Computed values

PET-OMAD-S (machine-learned potential) predicts that orthorhombic SrLaAgSe₃ in Cmcm, no. 63 has a unit cell volume (24 atoms) of 639.4 Å³ and a volume per atom of 26.64 Å³.